First-principles data

crystal & space group & method & unit cell volume (6 atoms) [Å³] & volume per atom [Å³] \\
\hline
tetragonal ZrTiGe & P4/nmm & r2SCAN & 109.4 & 18.23 \\